When Mn3(P2O7)2 [P1] is calculated with r²SCAN+U, the mean electron effective mass is 11.00 electron masses.